n = 3 Ruddlesden–Popper Ti₃Sr₄O₁₀ | DFT (r2SCAN) | net magnetic moment 0.00 μB per formula unit